## GaInPAs (space group Pmm2)
r2SCAN results
volume of the unit cell: 290.0 Å³
number of formula units Z: 3

## Nb₂Zr₆O₁₇ (space group C2)
r2SCAN results
cell volume: 1080 Å³
number of formula units Z: 4

## ZnAgZr₆ (space group Pm3̄)
PET-OMat-S (machine-learned potential) results
conventional cell volume (Z = 1): 169.0 Å³
volume per atom: 21.13 Å³

## Ag₇Co (space group I4/mmm)
PBEsol results
cell volume: 256.0 Å³
number of atoms in the cell: 16
volume per atom: 16.00 Å³

## Ga (space group Cmcm)
r²SCAN+SOC results
conventional cell volume: 72.68 Å³
number of atoms in the cell: 4

## Ir₃Ge (space group I4/mcm)
PBEsol results
cell volume (16 atoms): 225.9 Å³

## NbCr₂MnO₈ (space group Cmmm)
r²SCAN+U results
unit cell volume: 243.4 Å³
number of formula units Z: 2

## In₂Zn₃Ge₃Te₉ (space group P3m1)
r²SCAN+rVV10 results
cell volume V (17 atoms): 479.4 Å³

## Zr3Au (space group P4/mmm)
HSE06 results
volume of the unit cell (Z = 1): 86.16 Å³

## Pb₇Se₆Te (space group R3m)
PBEsol results
unit cell volume (hexagonal axes, 42 atoms): 1572 Å³

## MgTeO₄ (space group I4̄)
HSE06 results
unit-cell volume (Z = 2): 273.4 Å³

## KLaS2 (space group P63/mmc)
LDA results
cell volume V (Z = 2): 218.0 Å³

## Ga₂In₆N (space group Fm3̄m)
MACE-MPA-0 (machine-learned potential) results
unit cell volume (Z = 4): 822.2 Å³

## SnCdLi₂ (space group Fm3̄m)
PBEsol results
unit cell volume (Z = 4): 289.4 Å³

## GeO₂ (space group I4₁/amd)
LDA results
cell volume V: 126.5 Å³
number of atoms in the cell: 12
volume per atom: 10.54 Å³

## RhCaP (space group I4₁md)
HSE06 results
volume of the unit cell: 227.6 Å³
number of atoms in the cell: 12

## Al3N2P (space group P3m1)
PET-MAD-S 1.6 (machine-learned potential) results
unit cell volume: 79.03 Å³
number of formula units Z: 1

## D019 Rh₃Mo (space group P6₃/mmc)
r2SCAN results
unit cell volume (Z = 2): 112.0 Å³

## Pt₆PdNiGe₄ (space group Pm)
r2SCAN results
unit cell volume: 183.8 Å³
number of atoms in the cell: 12

## GaAg₁₅BP₁₅N₃₂ (space group I4̄)
r²SCANh results
cell volume (128 atoms): 1381 Å³

## Bi₂MgCaRb₂ (space group P4̄m2)
optB88-vdW results
volume of the unit cell (6 atoms): 232.9 Å³

## Pb₃O₅C (space group Cmc2₁)
r²SCAN+rVV10 results
unit cell volume (36 atoms): 579.6 Å³

## KZn4As3 (space group R-3m)
r2SCAN results
volume of the conventional unit cell (hexagonal axes): 523.2 Å³
number of formula units Z: 3
volume per atom: 21.80 Å³

## ReCaSr₂O₆ (space group P2₁/c)
r2SCAN results
conventional cell volume (20 atoms): 275.2 Å³

## TlCu3Se2 (space group C2/m)
r2SCAN results
unit-cell volume: 472.3 Å³
number of formula units Z: 4

## Ta₂NaKO₆ (space group Fm3̄m)
r2SCAN results
unit cell volume: 501.7 Å³
number of atoms in the cell: 40
volume per atom: 12.54 Å³

## BiInK₂IBr₅ (space group P1)
PBEsol results
volume of the unit cell (10 atoms): 388.0 Å³

## InY₃ (space group P4/mmm)
rMS-RPBEl results
cell volume V: 122.8 Å³
number of atoms in the cell: 4

## PtLu₂N₂ (space group I4/mmm)
r2SCAN results
unit cell volume: 139.7 Å³
number of formula units Z: 2

## NbOTe (space group Pmmn)
r²SCAN+rVV10 results
cell volume: 125.7 Å³
number of formula units Z: 2
volume per atom: 20.95 Å³

## LaPd2In (space group R-3m)
PET-OMAD-S (machine-learned potential) results
volume of the unit cell (hexagonal axes, Z = 3): 262.1 Å³

## Hg₄MgSe₅ (space group I4̄m2)
r²SCAN+rVV10 results
volume of the unit cell: 567.6 Å³
number of formula units Z: 2
volume per atom: 28.38 Å³